Computed values

Compound; Symmetry; Theory; Theoretical VBM–CBM gap [eV]
CsLaTe2; R3m; HSE06; 2.4
strontium hydroxide; Pnma; r2SCAN+D3; 4.9
Sc3Zn4Si2; P-62m; OFR2; 0.0
YPSe2S2; P-1; r2SCAN+rVV10; 1.8
Co5Ti6; Immm; PBEsol; 0.0
KAmW2O8; C2/m; r2SCAN; 0.8
In2AuBi3; Cm; HSE06; 0.0
lithium nitrate; R-3c; rev-vdW-DF2; 3.1
NaLi2Al3(N3)3N3; Pmn2_1; DD-r2SCANH; 5.4
Rb4PuF10; P4/m; HSE06; 3.8
Na2LiAsSe4; I-4; r2SCAN+rVV10; 1.2
Ta2CSb2; R-3m; HSE06; 0.0